Computed values

NiV2S5 (Cmcm) by r2SCAN → θCW 9.3 K
Na2CrSb2S6 (No. 12) by r2SCAN → DOS(EF) 0.30 per eV per atom